DFT results

r2SCAN+rVV10 predicts that Cs2 Cu2 Te4 Ti1 [C222] has a formation energy from the elements of -0.87 eV/atom.
hybrid DFT (HSE06) gives tantalum nickel sulfide [Cmcm] a formation energy from the elements of -1.05 eV/atom.
MACE-MPA-0 (machine-learned potential) gives Al1 Co2 Ni1 Pt2 [P4mm] a formation energy from the elements of -0.25 eV/atom.
r2SCAN+rVV10 gives Ag2 Cl4 Hg1 [I-4] a formation energy from the elements of -0.68 eV/atom.
DFT (r2SCAN) predicts that Hf1 Ni2 Ti2 [P4/mbm] has a formation energy from the elements of -0.28 eV/atom.
DFT (r2SCAN) gives Fe1 Ru1 Ti6 [I4/mmm] a formation energy from the elements of -0.21 eV/atom.
hybrid DFT (HSE06) predicts that P4 Pd2 Sr1 [I4/mmm] has a formation energy from the elements of -0.74 eV/atom.
r2SCAN+rVV10 predicts that Al2 Fe1 Ni1 S5 [P222_1] has a formation energy from the elements of -0.90 eV/atom.
DFT (r2SCAN) gives Ca2Ta2O6F [Fd-3m] a formation energy from the elements of -3.31 eV/atom.
GAM gives Al2 Cd3 La1 [P6/mmm] a formation energy from the elements of 0.06 eV/atom.
r2SCAN+rVV10 gives La2 Sr1 Te4 [Imma] a formation energy from the elements of -1.84 eV/atom.
DFT (PBEsol) gives Au1 Y4 Zn1 [P4/mmm] a formation energy from the elements of -0.38 eV/atom.
r2SCAN+rVV10 gives Ba1 Pd1 Sb1 [P-6m2] a formation energy from the elements of -1.02 eV/atom.
r2SCAN+rVV10 gives Cs2 F3 Mo3 Na1 O9 [R3] a formation energy from the elements of -2.49 eV/atom.
DFT (r2SCAN) gives a random alloy of Ni0.492Rh0.508 [Fm-3m] a formation energy from the elements of 0.04 eV/atom.
DFT (r2SCAN) predicts that Na1 Ni1 P2 Re1 [I-4m2] has a formation energy from the elements of -0.50 eV/atom.
r2SCAN+rVV10 predicts that Mg1 Sb1 Y1 [I4/mmm] has a formation energy from the elements of -0.87 eV/atom.
r2SCAN+U predicts that O3 Ti1 V1 [Pna2_1] has a formation energy from the elements of -2.85 eV/atom.
PET-MAD-S 1.6 (machine-learned potential) gives Cu2 Hf1 Rb2 Te4 [C2/m] a formation energy from the elements of -0.86 eV/atom.
DFT (r2SCAN) gives Sb1 Sc4 Si1 [P2_1/m] a formation energy from the elements of -0.72 eV/atom.
DFT (r2SCAN) gives TaV3Ga2C2 [P3m1] a formation energy from the elements of -0.57 eV/atom.
DFT (r2SCAN) predicts that Cu1 Ga1 Nb4 [I422] has a formation energy from the elements of -0.14 eV/atom.
DFT (r2SCAN) predicts that Ho3Si3O10F [P21/c] has a formation energy from the elements of -3.59 eV/atom.
hybrid DFT (HSE06) gives Cr1 O2 Sr1 [P4/mmm] (remark: not the ground state; doubtful: it includes the strain energy of another functional's geometry) a formation energy from the elements of -2.36 eV/atom.